Computed values

crystal; space group; system; theory; remark; result
tetragonal PdPtCu₆; P4/mmm; -; r²SCAN; -; worst-axis ρ0λ 9.22 ×10⁻¹⁶ Ω m²
orthorhombic yttrium trifluoride; Pnma; point defect Vac_F, 8d: 0.17, 0.56, 0.88; DD-RSH-CAM; further charges may be stable; "trap level Et − Ev (1+/0) 9.91 eV; trap depth Ec − Et (1+/0) 3.64 eV; trap level Et − Ev (0/1−) 10.83 eV; trap depth Ec − Et (0/1−) 2.73 eV"
tetragonal GaAl₂BN₄; I4̄; ε_biax = -1% in the (001) plane; DD-RSH-CAM; -; calculated Eg (direct) 5.077 eV
Na6BeS4; P63mc; at 300 K; r²SCAN; -; "median MFP of heat-carrying phonons 19 nm; median group velocity of heat-carrying phonons 3.0 km s⁻¹; median τ of heat-carrying phonons 5.6 ps"
orthorhombic Ba₂BiInSe₅(100) surface; Cmc2₁; outermost layer Ba₂BiInSe₅, subsurface Ba₂BiInSe₅; r2SCAN+rVV10; -; "occupied surface-state energy relative to the VBM 0.10 eV; tensile surface stress τ averaged over in-plane directions 0.0 N/m"
tetragonal BiGa₂Se₄; P4/nnc; -; r2SCAN+rVV10; -; "frequency of the highest phonon mode 296 cm⁻¹; average phonon frequency 144 cm⁻¹; first-moment Debye temperature 276 K; largest phonon band gap 9 cm⁻¹; zero-point energy (ZPE) 26.8 meV per atom; specific isochoric heat capacity cv at T = 298 K 0.250 J g⁻¹ K⁻¹"
cubic LaCu₇O₁₂; Im3̄; -; r²SCAN; -; "1D u_rms(La) at 0 K 0.030 Å; 1D u_rms(Cu) at 0 K 0.035 Å; 1D u_rms(O) at 0 K 0.053 Å"
Sr4IrO6; R-3c; -; r²SCAN; -; "combined compliance S11 + S12 (0 K) 5.23 1/TPa; elastic compliance S13 at 0 K -1.57 1/TPa; elastic compliance S33 at 0 K 5.54 1/TPa"